Computed values

- K2Mo3O10 (#15): PBE+U volume of the unit cell (Z = 4) 1067 Å³
- LiPZn (#216): DFT (PBE) unit cell volume (12 atoms) 190.0 Å³, volume per atom 15.84 Å³
- AsSbU (#129): r2SCAN meta-GGA volume of the unit cell (Z = 2) 149.1 Å³
- HgNO3 (P21): r2SCAN meta-GGA cell volume (Z = 8) 617.6 Å³